| Crystal | Space group | Case | Method | Result | measured |
|---|---|---|---|---|---|
| Ti3CTe | Cmcm | - | r2SCAN meta-GGA | incompressibility 135 GPa | - |
| Cl6KReTl | P-31c | - | r2SCAN+rVV10 | rhenium electric field gradient (V_zz) 0.127 ×10²¹ V/m²; η of the EFG at Re 0.00; absolute value of the nuclear quadrupole coupling constant of rhenium 5.96 MHz; highest NQR transition frequency for Re 1.79 MHz; chlorine electric field gradient (V_zz) 15.2 ×10²¹ V/m²; η of the EFG at Cl 0.15 | - |
| ScAl2GaN4 | Pmm2 | on the lattice of YAl2GaN4 | r2SCAN meta-GGA | softest optical mode frequency at q = 0 (negative if unstable) 163.7 1/cm; mean high-frequency relative permittivity 5.290; orientationally averaged refractive index in the long-wavelength limit 2.300 | - |
| D88 pentatitanium trisilicide | - | - | r2SCAN meta-GGA | formation enthalpy -0.80 eV per atom | formation enthalpy = -580 kJ/mol (298 K) |